Simulation summary

Compound, Symmetry, Functional, Bandwidth of hyperbolic dispersion [eV], Mean imaginary dielectric constant ε₂ due to interband transitions at wavelengths of 800 to 2500 nm
La4PNSe2, P2/m, r2SCAN+rVV10, 0.00, 11
Sc2ZrNiCu2In3, Amm2, r2SCAN, 0.00, 29
YZr2In, Cmcm, r2SCAN, 0.00, 40
Mg3Pd2PtZn3, P-62m, r2SCAN, 0.00, 40
V2Co9Pd, P4/mmm, r2SCAN, 0.00, 61
BiIn2SnSe4, P2/m, r2SCAN+rVV10, 0.00, 21
Sc3Pt2Sn3, P-62m, r2SCAN, 0.00, 46